Calculated properties

compound & method & remark & result \\
\hline
MoTe₂(0001) (P6₃/mmc) covered by MgPdF₆(0001) (R3̄) & r2SCAN+rVV10 & - & work of separation 0.573 J/m²; shortest distance across 2.97 Å; interface dipole 3.28 eV \\
V₃Sn(100) (Pm3̄n) covered by ErMg(100) (Pm3̄m) & r2SCAN+rVV10 & - & work of separation 2.86 J/m²; shortest distance across 2.64 Å; contact potential -0.63 eV \\
Zr(0001) (P6₃/mmc) covered by Ta₂GaC(0001) (P6₃/mmc) & r2SCAN+rVV10 & - & work of separation 4.54 J/m²; shortest distance across 3.04 Å; contact potential 0.63 eV \\
SnF₃(100) (Fm3̄m) covered by TiN(100) (Fm3̄m) & r2SCAN+rVV10 & this method failed a lab check: work of separation & work of separation 1.59 J/m² \\
MgO(100) (Fm3̄m) covered by LaS(100) (Fm3̄m), lattice match 2 & r2SCAN+rVV10 & this method failed a lab check: work of separation & work of separation 0.574 J/m² \\
BiOF(001) (P4/nmm) covered by Cu(100) (Fm3̄m) & r2SCAN+rVV10 & this method failed a lab check: work of separation & work of separation 0.716 J/m² \\
ZrOS(110) (P2₁3) covered by Ba₃Nb₂O₈(011̄2) (R3̄m) & r2SCAN+rVV10 & - & work of separation 1.52 J/m²; shortest distance across 2.14 Å; interface dipole -2.41 eV \\
Au(111) bonded to N-ended Ti₃AlN(111) & r2SCAN+rVV10 & this method failed its lab check & work of separation 2.04 J/m²; work of adhesion (at most twice the metal's surface energy) 2.04 J/m² \\
Pm-3m HoHg(111) on P63/mmc Pt2B(0001) & r2SCAN+rVV10 & - & work of separation 3.39 J/m²; shortest distance across 2.81 Å; contact potential -1.34 eV \\
LiBr(100) (Fm3̄m) covered by Te(101̄0) (P3₁21) & r2SCAN+rVV10 & - & work of separation 0.20 J/m²; shortest distance across 3.40 Å; interface dipole 0.07 eV \\
Fd-3m ZrMo2(111) on R-3m Bi2Se3(0001) & r2SCAN+rVV10 & this method failed a lab check: work of separation & work of separation 2.66 J/m² \\
Ag(111) bonded to N-ended Ti₃AlN(111) & r2SCAN+rVV10 & - & work of separation 1.93 J/m²; work of adhesion (at most twice the metal's surface energy) 1.93 J/m²; contact angle 56 degrees; spacing 1.76 Å \\
Rh(111) bonded to LaAlO₃(112̄0) & r2SCAN+rVV10 & this method failed a lab check: a work of adhesion's change between two substrates & work of separation 1.44 J/m²; work of adhesion (at most twice the metal's surface energy) 1.44 J/m²; contact angle 117 degrees \\
PbBi₂S₄(100) (Pnma) covered by MgI₂(0001) (P3̄m1) & r2SCAN+rVV10 & - & work of separation 0.240 J/m²; shortest distance across 3.64 Å; interface dipole -0.220 eV \\
Nb(110) bonded to Ti-ended Ti₂AlC(0001) & r2SCAN+rVV10 & - & work of separation 4.54 J/m²; work of adhesion (at most twice the metal's surface energy) 4.54 J/m²; contact angle 34 degrees; spacing 2.50 Å \\
BaSe(100) (Fm3̄m) covered by ZrNi₃(101̄1) (P6₃/mmc) & r2SCAN+rVV10 & this method failed a lab check: work of separation & work of separation 1.42 J/m² \\